{"compound": "Ga4GeSb2Se", "space_group": "I-42m", "system": "electron carriers", "method": "r2SCAN+SOC", "remark": "The undoped crystal's own electrons and holes change the coefficient by 10 μV/K or more up to 10¹⁸ per cm³ at 600 K and up to 10¹⁹ at 900 K, and the second set's often at heavier doping and lower temperature too. Those values hang on the gap, and on giving electrons and holes the same relaxation time. r2SCAN usually makes a gap too narrow. HSE06 gives these bands a gap of 0.58 eV", "peak relaxation-time-normalized power factor at 600 K with S at least 100 μV K⁻¹ in absolute value [×10¹⁰ W/(m K² s)]": 11, "peak relaxation-time-normalized power factor at 900 K with S at least 100 μV K⁻¹ in absolute value [×10¹⁰ W/(m K² s)]": 25}
{"compound": "In(TeO3)F", "space_group": "P21/c", "system": "electrons", "method": "HSE06+SOC", "peak relaxation-time-normalized power factor at 300 K [×10¹⁰ W/(m K² s)]": 9.2, "peak relaxation-time-normalized power factor at 600 K [×10¹⁰ W/(m K² s)]": 21, "peak relaxation-time-normalized power factor at 900 K [×10¹⁰ W/(m K² s)]": 30}
{"compound": "PdLa2S3", "space_group": "C2/c", "system": "valence-band holes", "method": "r2SCAN+SOC", "peak relaxation-time-normalized power factor at 300 K [×10¹⁰ W/(m K² s)]": 15, "peak relaxation-time-normalized power factor at 600 K [×10¹⁰ W/(m K² s)]": 23, "peak relaxation-time-normalized power factor at 900 K [×10¹⁰ W/(m K² s)]": 27}
{"compound": "BeZn3Se4", "space_group": "P-43m", "system": "valence-band holes", "method": "r2SCAN+SOC", "peak relaxation-time-normalized power factor at 600 K with S at least 100 μV K⁻¹ in absolute value [×10¹⁰ W/(m K² s)]": 29}
{"compound": "LiNbO3-type TaLiO3", "system": "valence-band holes", "method": "r2SCAN+SOC", "peak relaxation-time-normalized power factor at 300 K [×10¹⁰ W/(m K² s)]": 24, "peak relaxation-time-normalized power factor at 600 K [×10¹⁰ W/(m K² s)]": 37, "peak relaxation-time-normalized power factor at 900 K [×10¹⁰ W/(m K² s)]": 42}
{"compound": "BiSiSe3", "space_group": "R-3", "system": "electron carriers", "method": "HSE06+SOC", "peak relaxation-time-normalized power factor at 300 K [×10¹⁰ W/(m K² s)]": 5.1, "peak relaxation-time-normalized power factor at 600 K [×10¹⁰ W/(m K² s)]": 13, "peak relaxation-time-normalized power factor at 900 K [×10¹⁰ W/(m K² s)]": 19}
{"compound": "(NH4)2SrFe(CN)6·2H2O", "space_group": "C2/c", "system": "valence-band holes", "method": "r2SCAN+SOC", "remark": "The holes are so heavy that they may hop rather than move in bands, which the calculation assumes", "peak relaxation-time-normalized power factor at 300 K [×10¹⁰ W/(m K² s)]": 3.0, "peak relaxation-time-normalized power factor at 600 K [×10¹⁰ W/(m K² s)]": 3.3, "peak relaxation-time-normalized power factor at 900 K [×10¹⁰ W/(m K² s)]": 2.8}
{"compound": "GaScO3", "space_group": "P63/mmc", "system": "electron carriers", "method": "HSE06+SOC", "peak relaxation-time-normalized power factor at 300 K [×10¹⁰ W/(m K² s)]": 2.5, "peak relaxation-time-normalized power factor at 900 K [×10¹⁰ W/(m K² s)]": 14}